crystal	symmetry	method	cell volume V [Å³]	number of formula units Z
Ni₂PAs	P6̄m2	PET-OMat-S (machine-learned potential)	53.73	1